r²SCAN+rVV10 run on BaBi2O4 in R-3m finished: electrons per atom (filled shells, O 2p) = 5.1, band centre from the valence band top (filled shells, O 2p) = -2.07 eV
DFT-r2SCAN run on AuIn2Pd6 in C2/m finished: electrons per atom (filled shells, In 5p) = 2.0, band centre from the Fermi level (filled shells, In 5p) = -3.69 eV
r²SCAN+rVV10 run on SrSn5Se6 in C2/m finished: electrons per atom (filled shells, Sn 5s) = 1.9, band centre from the valence band top (filled shells, Sn 5s) = -6.24 eV, electrons per atom (filled shells, Sn 5p) = 1.7, electrons per atom (filled shells, Se 4p) = 4.7, band centre from the valence band top (filled shells, Se 4p) = -3.27 eV
DFT-r2SCAN run on Au10BiSr in Pmmm finished: electrons per atom (filled shells, Au 5d) = 9.8, band centre from the Fermi level (filled shells, Au 5d) = -4.32 eV, electrons per atom (filled shells, Bi 6s) = 2.0, band centre from the Fermi level (filled shells, Bi 6s) = -10.94 eV, electrons per atom (filled shells, Bi 6p) = 3.3, band centre from the Fermi level (filled shells, Bi 6p) = -2.55 eV
DFT-r2SCAN run on Eu3NpO7 in P-1 finished: electrons per atom (filled shells, Np 5f) = 3.6, band centre from the Fermi level (filled shells, Np 5f) = -3.21 eV, electrons per atom (filled shells, O 2p) = 4.6, band centre from the Fermi level (filled shells, O 2p) = -3.90 eV
DFT-r2SCAN run on F4KRh in C2/c finished: electrons per atom (filled shells, K 3p) = 6.0, band centre from the valence band top (filled shells, K 3p) = -11.89 eV, electrons per atom (filled shells, Rh 4d) = 7.1, band centre from the valence band top (filled shells, Rh 4d) = -2.01 eV, electrons per atom (filled shells, F 2p) = 5.6, band centre from the valence band top (filled shells, F 2p) = -4.33 eV
r²SCAN+rVV10 run on C16H28N2O5 in P1 finished: electrons per atom (filled shells, N 2p) = 3.0, band centre from the valence band top (filled shells, N 2p) = -4.73 eV
r²SCAN+rVV10 run on Na2Se3Sn in C2/m finished: electrons per atom (filled shells, Sn 5s) = 1.2, band centre from the valence band top (filled shells, Sn 5s) = -7.21 eV, electrons per atom (filled shells, Sn 5p) = 2.0, electrons per atom (filled shells, Se 4p) = 4.8, band centre from the valence band top (filled shells, Se 4p) = -1.53 eV